{"compound": "CuAgHgSiTe4", "space_group": "I-4", "method": "DFT-r2SCAN", "average linear thermal expansion coefficient at 300 K [ppm/K]": 9.487, "mode-averaged Grüneisen parameter at T = 300 K": 1.037, "heat capacity at 300 K under constant pressure [J/(mol K)]": 192.80, "entropy (298.15 K) [J/(mol K)]": 354.56}
{"compound": "RuIrGa2", "space_group": "P4/mmm", "method": "DFT-r2SCAN", "average linear thermal expansion coefficient at 300 K [ppm/K]": 9.924, "mode-averaged Grüneisen parameter at T = 300 K": 2.471, "heat capacity at 300 K under constant pressure [J/(mol K)]": 97.24, "entropy (298.15 K) [J/(mol K)]": 132.92}
{"compound": "L12 Pd3Sn", "measured": "linear thermal expansion coefficient 12.8 10⁻⁶/K (293 K)", "method": "DFT-r2SCAN", "average linear thermal expansion coefficient at 300 K [ppm/K]": 13.50, "mode-averaged Grüneisen parameter at T = 300 K": 2.741, "heat capacity at 300 K under constant pressure [J/(mol K)]": 99.60, "entropy (298.15 K) [J/(mol K)]": 155.76}
{"compound": "antifluorite Na2O", "measured": "heat capacity 69.1 J/(mol K) (298 K), standard entropy 75.06 J/(mol K) (298.15 K)", "method": "DFT (LDA)", "average linear thermal expansion coefficient at 300 K [ppm/K]": 22.90, "mode-averaged Grüneisen parameter at T = 300 K": 1.433, "heat capacity at 300 K under constant pressure [J/(mol K)]": 67.80, "entropy (298.15 K) [J/(mol K)]": 70.50}
{"compound": "Nb6PtAu", "space_group": "Pm-3", "method": "PET-OMAD-S (machine-learned potential)", "average linear thermal expansion coefficient at 300 K [ppm/K]": 8.205, "mode-averaged Grüneisen parameter at T = 300 K": 1.986, "heat capacity at 300 K under constant pressure [J/(mol K)]": 195.28, "entropy (298.15 K) [J/(mol K)]": 303.68}